First-principles data

Calculations on MoMnLaCaO6 in #7 with r²SCAN+U yield a Curie Weiss temperature of -30 K.
Calculations on AlFeNa2Si4O12 in #5 with r²SCAN+U yield a largest spin moment within a sphere of 3.99 μB.